{"compound": "Ga6Al5", "space_group": "C2/m", "method": "r2SCAN", "Ga 4s PDOS at E_F (states/eV/Ga atom)": 0.096, "Ga 4p PDOS at E_F (states/eV/Ga atom)": 0.27, "Al 3p PDOS at E_F (states/eV/Al atom)": 0.20}
{"compound": "Sr2Pd2Zn", "space_group": "Immm", "method": "r2SCAN", "Sr 4d PDOS at E_F (states/eV/Sr atom)": 0.51, "Pd 4d PDOS at E_F (states/eV/Pd atom)": 0.13, "Zn 3d PDOS at E_F (states/eV/Zn atom)": 0.008}
{"compound": "CsCdAmTe3", "space_group": "Cmcm", "method": "r2SCAN+rVV10", "Cd 4d PDOS at E_F (states/eV/Cd atom)": 0.007, "Am 6d PDOS at E_F (states/eV/Am atom)": 0.062, "Am 5f PDOS at E_F (states/eV/Am atom)": 1.62, "Te 5s PDOS at E_F (states/eV/Te atom)": 0.003, "Te 5p PDOS at E_F (states/eV/Te atom)": 0.28}
{"compound": "La2Ag5Cl12", "space_group": "P-1", "method": "r2SCAN+rVV10", "Ag 4d PDOS at E_F (states/eV/Ag atom)": 0.40, "La 5d PDOS at E_F (states/eV/La atom)": 0.008, "La 4f PDOS at E_F (states/eV/La atom)": 0.006, "Cl 3p PDOS at E_F (states/eV/Cl atom)": 0.21}
{"compound": "NaSr2TeO6", "space_group": "P21/c", "method": "r2SCAN", "Sr 4d PDOS at E_F (states/eV/Sr atom)": 0.038, "Te 5s PDOS at E_F (states/eV/Te atom)": 0.00, "Te 5p PDOS at E_F (states/eV/Te atom)": 0.002, "O 2p PDOS at E_F (states/eV/O atom)": 0.57}
{"compound": "TaRuRhAl", "space_group": "F-43m", "method": "r2SCAN", "Ta 5d PDOS at E_F (states/eV/Ta atom)": 0.66, "Ru 4d PDOS at E_F (states/eV/Ru atom)": 0.65, "Rh 4d PDOS at E_F (states/eV/Rh atom)": 0.75, "Al 3p PDOS at E_F (states/eV/Al atom)": 0.21}
{"compound": "Ca2PdPtGe4", "space_group": "Amm2", "method": "r2SCAN", "Ca 3d PDOS at E_F (states/eV/Ca atom)": 0.21, "Pd 4d PDOS at E_F (states/eV/Pd atom)": 0.18, "Pt 5d PDOS at E_F (states/eV/Pt atom)": 0.18, "Ge 4s PDOS at E_F (states/eV/Ge atom)": 0.059, "Ge 4p PDOS at E_F (states/eV/Ge atom)": 0.29}
{"compound": "Ti3Rh2Zn", "space_group": "P-3m1", "method": "r2SCAN", "Ti 3d PDOS at E_F (states/eV/Ti atom)": 0.99, "Rh 4d PDOS at E_F (states/eV/Rh atom)": 0.42, "Zn 3d PDOS at E_F (states/eV/Zn atom)": 0.014}
{"compound": "La2Pd5Sn", "space_group": "I4mm", "method": "r2SCAN", "La 5d PDOS at E_F (states/eV/La atom)": 0.086, "La 4f PDOS at E_F (states/eV/La atom)": 0.019, "Pd 4d PDOS at E_F (states/eV/Pd atom)": 0.044, "Sn 5s PDOS at E_F (states/eV/Sn atom)": 0.032, "Sn 5p PDOS at E_F (states/eV/Sn atom)": 0.29}
{"compound": "SrLa2MgRu", "space_group": "P4/mmm", "method": "r2SCAN", "Sr 4d PDOS at E_F (states/eV/Sr atom)": 0.71, "La 5d PDOS at E_F (states/eV/La atom)": 0.60, "La 4f PDOS at E_F (states/eV/La atom)": 0.068, "Ru 4d PDOS at E_F (states/eV/Ru atom)": 0.38}
{"compound": "Fe6RhPd", "space_group": "Cmmm", "method": "r2SCAN", "Fe 3d PDOS at E_F (states/eV/Fe atom)": 0.54, "Rh 4d PDOS at E_F (states/eV/Rh atom)": 0.31, "Pd 4d PDOS at E_F (states/eV/Pd atom)": 0.45}
{"compound": "Ba6O5F", "space_group": "C2/m", "method": "r2SCAN", "Ba 5d PDOS at E_F (states/eV/Ba atom)": 0.35, "O 2p PDOS at E_F (states/eV/O atom)": 0.012, "F 2p PDOS at E_F (states/eV/F atom)": 0.007}
{"compound": "BaSrRh4Sn2", "space_group": "P-6m2", "method": "r2SCAN", "Ba 5d PDOS at E_F (states/eV/Ba atom)": 0.16, "Sr 4d PDOS at E_F (states/eV/Sr atom)": 0.13, "Rh 4d PDOS at E_F (states/eV/Rh atom)": 0.78, "Sn 5s PDOS at E_F (states/eV/Sn atom)": 0.031, "Sn 5p PDOS at E_F (states/eV/Sn atom)": 0.49}
{"compound": "Zr2CoCuSn2", "space_group": "P3m1", "method": "r2SCAN", "Zr 4d PDOS at E_F (states/eV/Zr atom)": 0.11, "Co 3d PDOS at E_F (states/eV/Co atom)": 0.15, "Cu 3d PDOS at E_F (states/eV/Cu atom)": 0.013, "Sn 5s PDOS at E_F (states/eV/Sn atom)": 0.001, "Sn 5p PDOS at E_F (states/eV/Sn atom)": 0.024}
{"compound": "BaPdBi", "space_group": "P63/mmc", "method": "r2SCAN+rVV10", "Ba 5d PDOS at E_F (states/eV/Ba atom)": 0.42, "Pd 4d PDOS at E_F (states/eV/Pd atom)": 0.67, "Bi 6s PDOS at E_F (states/eV/Bi atom)": 0.020, "Bi 6p PDOS at E_F (states/eV/Bi atom)": 1.38}
{"compound": "ScMgIn", "space_group": "P63/mmc", "method": "r2SCAN", "Sc 3d PDOS at E_F (states/eV/Sc atom)": 1.30, "In 5s PDOS at E_F (states/eV/In atom)": 0.007, "In 5p PDOS at E_F (states/eV/In atom)": 0.49}
{"compound": "LaAu9Bi2", "space_group": "R-3m", "method": "r2SCAN", "La 5d PDOS at E_F (states/eV/La atom)": 1.09, "La 4f PDOS at E_F (states/eV/La atom)": 0.11, "Au 5d PDOS at E_F (states/eV/Au atom)": 0.094, "Bi 6s PDOS at E_F (states/eV/Bi atom)": 0.020, "Bi 6p PDOS at E_F (states/eV/Bi atom)": 0.49}
{"compound": "Pd2PtSn2", "space_group": "Cmc21", "method": "r2SCAN", "Pd 4d PDOS at E_F (states/eV/Pd atom)": 0.21, "Pt 5d PDOS at E_F (states/eV/Pt atom)": 0.27, "Sn 5s PDOS at E_F (states/eV/Sn atom)": 0.082, "Sn 5p PDOS at E_F (states/eV/Sn atom)": 0.35}
{"compound": "A15 Ti3Ir", "method": "r2SCAN", "Ti 3d PDOS at E_F (states/eV/Ti atom)": 0.97, "Ir 5d PDOS at E_F (states/eV/Ir atom)": 0.27}
{"compound": "YbRh", "space_group": "Pm-3m", "method": "r2SCAN", "Yb 5d PDOS at E_F (states/eV/Yb atom)": 0.33, "Yb 4f PDOS at E_F (states/eV/Yb atom)": 2.87, "Rh 4d PDOS at E_F (states/eV/Rh atom)": 0.29}
{"compound": "FeIrAs4", "space_group": "P2/m", "method": "r2SCAN", "Fe 3d PDOS at E_F (states/eV/Fe atom)": 0.22, "Ir 5d PDOS at E_F (states/eV/Ir atom)": 0.20, "As 4s PDOS at E_F (states/eV/As atom)": 0.009, "As 4p PDOS at E_F (states/eV/As atom)": 0.10}
{"compound": "GdScSb", "space_group": "P4/nmm", "method": "r2SCAN+rVV10", "Gd 5d PDOS at E_F (states/eV/Gd atom)": 0.48, "Gd 4f PDOS at E_F (states/eV/Gd atom)": 0.021, "Sc 3d PDOS at E_F (states/eV/Sc atom)": 0.84, "Sb 5s PDOS at E_F (states/eV/Sb atom)": 0.006, "Sb 5p PDOS at E_F (states/eV/Sb atom)": 0.070}
{"compound": "CaCu2GaS4", "space_group": "I-42m", "method": "r2SCAN", "Ca 3d PDOS at E_F (states/eV/Ca atom)": 0.033, "Cu 3d PDOS at E_F (states/eV/Cu atom)": 0.52, "Ga 4s PDOS at E_F (states/eV/Ga atom)": 0.004, "Ga 4p PDOS at E_F (states/eV/Ga atom)": 0.031, "S 3p PDOS at E_F (states/eV/S atom)": 0.31}
{"compound": "La2Au4AlGe3", "space_group": "P-4m2", "method": "r2SCAN", "La 5d PDOS at E_F (states/eV/La atom)": 0.49, "La 4f PDOS at E_F (states/eV/La atom)": 0.11, "Au 5d PDOS at E_F (states/eV/Au atom)": 0.095, "Al 3p PDOS at E_F (states/eV/Al atom)": 0.28, "Ge 4s PDOS at E_F (states/eV/Ge atom)": 0.045, "Ge 4p PDOS at E_F (states/eV/Ge atom)": 0.31}